{"compound": "tetragonal Mn1 Pd2 Ti1", "space_group": "I4/mmm, #139", "method": "r²SCAN", "largest spin moment within a sphere [μB]": 4.03}
{"compound": "tetragonal Ga4 Hf1 Mn2", "space_group": "I4/mmm, #139", "method": "r²SCAN", "largest spin moment within a sphere [μB]": 3.26}
{"compound": "monoclinic Au4 Mn2 Pd3", "space_group": "C2/m, #12", "method": "r²SCAN", "largest spin moment within a sphere [μB]": 4.26}
{"compound": "monoclinic Na4 O8 Pt3 Rh1", "space_group": "C2/m, #12", "method": "r²SCAN", "largest spin moment within a sphere [μB]": 0.40}
{"compound": "Y2Co2In3", "space_group": "C2/m", "method": "r²SCAN", "largest spin moment within a sphere [μB]": 1.54}
{"compound": "monoclinic Ca1 O7 P2 V1", "space_group": "P2_1/c, #14", "method": "r2SCAN+U", "largest spin moment within a sphere [μB]": 2.27, "best other order less best altermagnet [meV per magnetic atom]": -4.4}
{"compound": "orthorhombic Ga3 Sb1 V12", "space_group": "Pmmm, #47", "method": "r²SCAN", "largest spin moment within a sphere [μB]": 1.01}
{"compound": "KBa3NpS6", "space_group": "R-3c", "method": "r2SCAN+rVV10", "largest spin moment within a sphere [μB]": 2.38, "mean spin splitting in the top 1 eV of filled states [eV]": 0.012, "mean spin splitting in the bottom 1 eV of empty states [eV]": 0.002, "best other order less best altermagnet [meV per magnetic atom]": 1.3}